Computed values

r²SCAN+rVV10 with HSE06 band edges predicts that Pnma GdAlO3(110) on Cmc21 Al4CO4(110) (remark: 4f levels left out) has a valence offset (film less substrate) of -1.61 eV and a conduction offset (film less substrate) of 0.0213 eV. r²SCAN+rVV10 gives YAgCdCl6 (space group P-31c) a field gradient Vzz (Cl) of -7.60 ×10²¹ V/m², a field gradient's asymmetry (Cl) of 0.68, a quadrupole coupling size (Cl) of 15.0 MHz and a highest NQR line (Cl) of 8.07 MHz. r²SCAN+rVV10 predicts that a hexagonal WC(10-11)/orthorhombic MoO3(100) stack (remark: this method failed a lab check: work of separation) has a work of separation of 2.67 J/m². DFT (r2SCAN) gives orthorhombic ScRu4Ga3 (space group No. 47) a log moment slope with log volume of 3.54 and a hydrostatic bulk modulus of 198 GPa.